Simulation summary

With PBEsol, we obtain for nordenskiöldine (CaB2SnO6) a cell volume (hexagonal axes, 30 atoms) of 330.8 Å³.
Calculations on CuCNS (space group P63mc) with PET-MAD-S 1.6 (machine-learned potential) yield a cell volume of 135.6 Å³ and a number of atoms in the cell of 8.
Calculations on NiMn (space group P4/mmm) with PBEsol yield a volume of the conventional unit cell of 21.91 Å³, a number of atoms in the cell of 2 and a volume per atom of 10.96 Å³.
Calculations on Mg2GeO4 (space group Fd-3m) with rigid-ion Morse (force field) yield a unit-cell volume of 580.6 Å³ and a number of formula units Z of 8.
With r2SCAN+rVV10, we obtain for Ga8O11F2 (space group C2/m) a unit cell volume of 975.2 Å³ and a number of formula units Z of 4.
With r2SCAN, we obtain for Zr3TaMoC5 (space group R3m) a unit-cell volume (hexagonal axes) of 360.0 Å³ and a number of formula units Z of 3.
With r2SCAN+D3, we obtain for Mo5Ge3 (molybdenum germanide) (space group P63/mcm) a unit cell volume of 240.2 Å³ and a number of atoms in the cell of 16.
Calculations on SrCaSc2O5 (strontium calcium scandium oxide) (space group P21) with r2SCAN yield a cell volume (36 atoms) of 469.1 Å³.
With PET-OMat-S (machine-learned potential), we obtain for VTa3P4 (vanadium tantalum phosphide) (space group Pmm2) a unit cell volume of 122.7 Å³ and a number of atoms in the cell of 8.
Calculations on the V-Re-Co-Pt compound VReCoPt (space group P2/m) with MACE-MPA-0 (machine-learned potential) yield a cell volume of 53.68 Å³ and a number of atoms in the cell of 4.
Calculations on Ga2BiP (gallium bismuth phosphide) (space group I-42d) with HSEsol yield a unit cell volume (Z = 4) of 394.4 Å³ and a volume per atom of 24.65 Å³.
With r2SCAN+rVV10, we obtain for BaSrI4 (space group Pm) a conventional cell volume (6 atoms) of 268.7 Å³ and a volume per atom of 44.79 Å³.
With BLYP, we obtain for CsKZn2Bi2 (space group P-3m1) a unit cell volume (6 atoms) of 232.8 Å³.
With PBEsol, we obtain for Zn2TiO4 (zinc titanium oxide) (space group Imma) a cell volume V of 301.8 Å³, a number of atoms in the cell of 28 and a volume per atom of 10.78 Å³.
Calculations on ordered Cs0.5Rb0.5NaS (space group P4mm) with HSE06 yield a volume of the conventional unit cell of 176.4 Å³ and a number of atoms in the cell of 6.
Calculations on Hf2Ta5N7 (hafnium tantalum nitride) (space group C2/m) with PBE yield a volume of the conventional unit cell (Z = 2) of 309.5 Å³ and a volume per atom of 11.05 Å³.